Computed values

compound	space group	method	theoretical direct bandgap Eg,dir (G0W0 with SOC) [eV]	theoretical G0W0+SOC direct–fundamental gap difference [eV]
rhombohedral As2 S2 Sr3 Zn2	R-3m, #166	G0W0@r2SCAN (with r2SCAN's spin-orbit coupling added)	1.55	0.00